formula & symmetry & system & theory & result \\
\hline
orthorhombic copper germanium selenide & - & +0.75% [010] uniaxial strain & r²SCAN & longest distance from Ge to its first shell of neighbours 2.506 Å; mean transverse strain -0.225 % \\
La$_4$Ir$_3$Ge & Pmm2 & external pressure of 6 GPa & r²SCAN & longest distance from Ge to its first shell of neighbours 2.581 Å; change in volume -5.897 % \\